crystal & symmetry & system & lab value & functional & remark & result \\
\hline
ThMoB$_4$ (thorium molybdenum boride) & Cmmm & (010) face, outermost layer Th, subsurface 2 B & - & DFT (r2SCAN) & - & surface formation energy 2.4 J m⁻² \\
Ba$_2$CoPtO$_6$ (barium cobalt platinum oxide) & Fm$\bar{3}$m & Zn substitutional on Co, 1-in-4 replacement & - & r2SCAN+rVV10 & not the ground state; doubtful: the run may have ended in a false, metastable or unconverged electronic or spin state & substitution energy -0.3 eV \\
Pm(OH)$_3$ & P6$_3$/m & - & - & DFT (r2SCAN) & 4f levels left out & calculated minimum direct band gap 4.31 eV \\
kumtyubeite (Ca$_5$Si$_2$O$_8$F$_2$) & - & - & - & hybrid DFT (HSE06) & - & calculated minimum direct band gap 6.56 eV \\
Ca$_3$Mg$_2$Cu$_2$As$_4$ (calcium magnesium copper arsenide) & P$\bar{3}$m1 & electrons in the conduction band & - & HSE06 + SOC & - & thermopower at room temperature for a doping level of 1e+18 cm⁻³ -530 uV/K; thermopower at room temperature for a doping level of 1e+19 cm⁻³ -333 uV/K; thermopower at room temperature for a doping level of 1e+20 cm⁻³ -143 uV/K; thermopower at room temperature for a doping level of 1e+21 cm⁻³ -47 uV/K \\
SrCaHgP$_2$ (strontium calcium mercury phosphide) & Cmc2$_1$ & - & - & r2SCAN+rVV10 & - & energy above the ground-state hull 0.0 meV/atom; cohesion energy 3.43 eV/atom; mass density 5.30 g/cc; formation energy with SOC -1.053 eV/atom \\
orthorhombic ZnGeN$_2$ & - & at the r2SCAN geometry & band gap = 3.3 eV (orthorhombic, direct) & hybrid DFT (HSE06) & - & calculated VBM–CBM gap 3.2 eV \\
Pt-Cu compound Pt$_2$Cu & P6$_3$/mmc & - & - & DFT (r2SCAN) & - & intrinsic resistivity at 300 K 7 μΩ cm \\
In$_8$Ge$_6$BPO$_{28}$ & Cm & - & - & DFT (r2SCAN) & - & mass density 5.59 g/cc; energy above the convex hull of competing phases 37 meV/atom; cohesion energy 4.87 eV/atom \\
Ge$_4$Si$_3$C & R3m & (11$\bar{2}$0) plane strained biaxially by +1.5% & - & DFT (r2SCAN) & - & cell parameter along the c axis 37.51 Å; mass density 4.137 g/cc; average distance from each atom to its closest neighbor 2.228 Å; d$_{min}$(Ge–first shell) 2.251 Å; first-shell Ge bond distance (max.) 2.487 Å; out-of-plane strain ε$_⊥$ for the (11$\bar{2}$0) orientation -0.751 % \\
CaAl$_2$Si$_6$O$_{16}$ & P1 & - & - & DFT (r2SCAN) & - & n for E ∥ (θ = 64° from z, φ = 10° from x) 1.509; n for E ∥ (θ = 82° from z, φ = −84° from x) 1.518; n for E ∥ (θ = 28° from z, φ = 170° from x) 1.530 \\
Li-Ca-Bi compound LiCaBi & P$\bar{6}$2m & - & - & r2SCAN+rVV10 & - & energy above the ground-state hull 6 meV/atom; cohesion energy 3.09 eV/atom; mass density 5.42 g/cc; formation energy with SOC -0.939 eV/atom \\
Mn-Pd-Pt compound MnPd$_4$Pt & P2/m & - & - & DFT (r2SCAN) & - & B$_0$ 182 GPa \\
Rb$_2$KRuO$_4$ (rubidium potassium ruthenium oxide) & C2 & - & - & DFT (r2SCAN) & - & m$_e$* at 12° from a 7.8 m₀; electron effective mass in a direction tilted 12 degrees from the perpendicular to the ab plane 9.2 m₀; electron m* (∥ b) 11 m₀ \\
Na$_2$[B(OH)$_4$]Cl & P4/nmm & electrons in the conduction band & - & HSE06 + SOC & - & thermopower at room temperature for a doping level of 1e+18 cm⁻³ -402 uV/K; thermopower at room temperature for a doping level of 1e+19 cm⁻³ -211 uV/K; thermopower at room temperature for a doping level of 1e+20 cm⁻³ -67 uV/K \\
Hf$_7$B$_6$C$_3$ & Cmmm & - & - & DFT (r2SCAN) & - & Drude plasma energy ħΩ_p 3.14 eV; square root of the mean-square Fermi velocity 4.82 ×10⁵ m/s; bulk resistivity × electron mean free path 25.7 ×10⁻¹⁶ Ω m²; lowest plasma frequency ω$_p$ 1.48 eV; ω$_p$,max 3.89 eV; best-axis ρλ 17.9 ×10⁻¹⁶ Ω m² \\
Zr$_3$AlC (zirconium aluminum carbide) & Pm$\bar{3}$m & (001) plane strained biaxially by -1% & - & DFT (r2SCAN) & - & volume 18 Å³/atom \\
SrGaTaO$_5$ (strontium gallium tantalum oxide) & C2/c & Fe substitutional on Ta, at the defect's most favorable μ limit & - & r2SCAN with HSE06 band edges & - & defect formation energy ΔH$_D$,q (q = 0, E$_F$ = E$_V$) 1.96 eV; defect formation energy ΔH$_D$,q (q = -1, E$_F$ = E$_V$) 4.12 eV; defect formation energy ΔH$_D$,q (q = -2, E$_F$ = E$_V$) 6.55 eV; defect formation energy ΔH$_D$,q (q = -3, E$_F$ = E$_V$) 11.42 eV \\
rhombohedral Bi2Se3 & R-3m & +1% uniaxial strain along [11-20], other dimensions held & unstrained Bi2Se3 (tetradymite, R-3m): band gap = 0.27 eV (298 K) & HSE06+D3 & - & calculated smallest valence-to-conduction band gap at the same k-point 0.920 eV; strain energy per atom 0.728 meV/atom; stress along the uniaxial loading direction (positive for tension) 0.801 GPa \\
Sr-Ga-Al compound SrGaAl$_3$ & I4mm & - & - & DFT (r2SCAN) & - & 400–700 nm absorption cross section per volume of a sphere in water in the small-particle limit 9.5 μm²/μm³; 700–1350 nm absorption cross section per volume of a sphere in water in the small-particle limit 5.2 μm²/μm³ \\
Sr$_2$InMoO$_6$ (strontium indium molybdenum oxide) & I4/mmm & - & - & r2SCAN+U & - & mean Bader basin volume V$_{Bader}$ of Sr 17.0 Å³; mean Bader basin volume V$_{Bader}$ of In 10.5 Å³; mean Bader basin volume V$_{Bader}$ of Mo 8.9 Å³; mean Bader basin volume V$_{Bader}$ of O 13.5 Å³ \\
Ca$_2$BiNbO$_6$ (calcium bismuth niobium oxide) & Cmc2$_1$ & - & - & hybrid DFT (HSE06) & - & calculated minimum direct band gap 4.36 eV; calculated E$_g$ (with SOC) 3.92 eV; calculated direct gap E$_g$,dir with spin-orbit coupling included 3.95 eV \\
rhombohedral Ga2 Pd1 Sc4 Zn1 & R-3m & - & - & DFT (r2SCAN) & - & ε$_1$ at 633 nm 1.8; imaginary part of the dielectric function at 633 nm 17 \\
Ca-Pt-In-Ga compound Ca$_2$Pt$_2$InGa$_3$ & Cm & - & - & DFT (r2SCAN) & - & energy width ΔE of the hyperbolic window 0.00 eV; interband ε$_2$ averaged over 800–2500 nm 27 \\
CuMgScSe$_3$ (copper magnesium scandium selenide) & Cmcm & - & - & DFT (r2SCAN) & - & Cu a-axis RMS displacement at 298 K 0.131 Å; rms displacement of Cu along the b axis at 298 K 0.124 Å; Cu c-axis RMS displacement at 298 K 0.119 Å; Mg a-axis RMS displacement at 298 K 0.131 Å; rms displacement of Mg along the b axis at 298 K 0.143 Å; Mg c-axis RMS displacement at 298 K 0.182 Å \\
Mg3Nb2O8 & C2/m & -1% uniaxial strain along [100] & - & hybrid DFT (HSE06) & - & calculated VBM–CBM gap 5.9 eV \\
La-Ni-In compound La$_2$Ni$_2$In$_3$ & C2/m & - & - & DFT (r2SCAN) & - & perceptual lightness L* 79; color coordinate a* 1; CIELAB b* 4; C* value in CIELAB color space 4 \\
amorphous Ge$_{30}$Si$_{12}$As$_{28}$Se$_{30}$ (at.%) & - & - & - & r2SCAN+rVV10 & a learned potential made the glass & harmonic specific heat at 500 K 0.347 J/g·K; harmonic specific heat at 600 K 0.350 J/g·K \\
TiSi$_6$C$_7$ & Imm2 & Ge substitutional on Si (site 1 of 3), Ge doping level: 16.7% & - & hybrid DFT (HSE06) & - & lattice parameter a 3.123 Å; unit cell dimension b 22.01 Å; cell parameter along the c axis 4.432 Å; avg. dopant–NN distance (4 neighbors) 1.959 Å; change in average atomic volume 2.098 % \\
Cu$_2$Co$_3$O$_8$ (copper cobalt oxide) & P$\bar{1}$ & - & - & r2SCAN+U & - & hole effective mass m$_h$* at 20° from the b* axis 0.72 m₀; valence-band hole effective mass at an angle of 4° to a 5.2 m₀; out-of-plane hole effective mass (⊥ ab) 28 m₀ \\
Zr-Rh-In compound ZrRhIn$_5$ & P4/mmm & - & - & DFT (r2SCAN) & - & modulus of elasticity in shear 39.1 GPa; Young modulus 103 GPa; Poisson ratio (ν) 0.32; mass density 8.42 g/cc; bulk modulus under hydrostatic loading 93.8 GPa; universal anisotropy factor A$_U$ 0.12 \\
La-Pt-Cu-Ga compound LaPt$_2$CuGa$_2$ & Cmmm & - & - & DFT (r2SCAN) & - & V$_{zz}$ at the La nucleus -3.58 ×10²¹ V/m²; abs(C$_Q$) for La 17.8 MHz; highest-frequency La NQR line 3.81 MHz; V$_{zz}$ at the Cu nucleus 1.20 ×10²¹ V/m²; EFG asymmetry parameter η at the Cu site 0.90 \\